{"compound": "BrCl₅MnRb₂", "space_group": "I4mm, No. 107", "method": "SevenNet-l3i5 (machine-learned potential)", "unit cell volume [Å³]": 534.9, "number of formula units Z": 2, "volume per atom [Å³]": 29.71}
{"compound": "Li₂PdS₂", "space_group": "Immm, No. 71", "method": "GGA-PBE", "unit cell volume [Å³]": 184.8, "number of formula units Z": 2}
{"compound": "ordered Cs₀.₅K₀.₅CdP", "space_group": "P3̄m1, No. 164", "method": "r²SCAN", "unit cell volume (6 atoms) [Å³]": 181.5}
{"compound": "BaPtSb", "space_group": "P-6m2", "method": "SevenNet-l3i5 (machine-learned potential)", "unit cell volume [Å³]": 91.05, "number of formula units Z": 1}
{"compound": "CoFeNi", "space_group": "C2/m, No. 12", "method": "GGA-PBEsol", "unit cell volume [Å³]": 129.1, "number of atoms in the cell": 12}
{"compound": "Ga₂NiO₆Te", "space_group": "C2/c, No. 15", "method": "r2SCAN+U", "unit cell volume (Z = 4) [Å³]": 474.0}
{"compound": "In₃Pd₂", "space_group": "P3̄m1, No. 164", "method": "r²SCAN", "unit cell volume [Å³]": 100.3, "number of atoms in the cell": 5, "volume per atom [Å³]": 20.06}
{"compound": "O₇Sc₂Ti₂", "space_group": "C2/m, No. 12", "method": "MACE-MPA-0 (machine-learned potential)", "unit cell volume [Å³]": 297.4, "number of atoms in the cell": 22}
{"compound": "Hf₂NSn MAX phase", "method": "MS-B86bl", "unit cell volume (Z = 2) [Å³]": 131.7}
{"compound": "rutile magnesium difluoride", "space_group": "P4₂/mnm, No. 136", "method": "HSE", "unit cell volume [Å³]": 65.76, "number of formula units Z": 2}
{"compound": "CaCo₅O₁₀", "space_group": "P1̄, No. 2", "method": "r2SCAN+U", "unit cell volume (128 atoms) [Å³]": 1204}
{"compound": "Au₅Ba₃", "space_group": "Cmcm, No. 63", "method": "r²SCAN", "unit cell volume (Z = 4) [Å³]": 960.3}